First-principles data

crystal, space group, method, result, lab value
ZnO, "P3m1, No. 156", r²SCAN shifted to the HSE06 gap, refractive index at 589 nm (across c) 2.06; refractive index at 589 nm (along c) 2.07, "ZnO (wurtzite, P63mc): refractive index 2 (single crystal, at 600 nm, in the basal plane); ZnO (zincite, P63mc): refractive index 2 (at 656.3 nm, along c)"
NaMnCl₄, "C2/c, No. 15", r²SCAN+U+rVV10 shifted to the HSE06 gap, refractive index at 589 nm (at 24° from c) 1.95; refractive index at 589 nm (at 8° from b) 1.99; refractive index at 589 nm (at 10° from a) 2.14, -
HgNpCl₅, "P1̄, No. 2", r²SCAN+rVV10 shifted to the HSE06 gap, refractive index at 589 nm (at 42° from a) 1.94; refractive index at 589 nm (at 32° from b) 2.01; refractive index at 589 nm (at 45° from c) 2.08, -
C₁₀H₁₀ClFN₂OS, "P1̄, No. 2", r²SCAN+rVV10 shifted to the HSE06 gap, refractive index at 589 nm (at 43° from b) 1.59; refractive index at 589 nm (at 35° from c) 1.95; refractive index at 589 nm (at 38° from a) 2.06, -